Calculated properties

- TaAs [I41md]: r2SCAN + SOC (remark: The undoped crystal's own electrons and holes change the coefficient by 10 μV/K or more up to 10²⁰ per cm³ at 300 K, up to 10²⁰ at 600 K and up to 10²¹ at 900 K, and the second set's often at heavier doping and lower temperature too. Those values, of which some even have their sign reversed, hang on the overlap, and on giving electrons and holes the same relaxation time. r2SCAN can close a real gap. HSE06 gives these bands no gap) S (undoped, τ ∝ 1/DOS, 300 K) 63 μV K⁻¹, S (undoped, τ ∝ 1/DOS, 600 K) 53 μV K⁻¹, S (undoped, τ ∝ 1/DOS, 900 K) 41 μV K⁻¹
- InSb3S6 [P21/m]: HSE06 + SOC S (undoped, τ ∝ 1/DOS, 900 K) -862 μV K⁻¹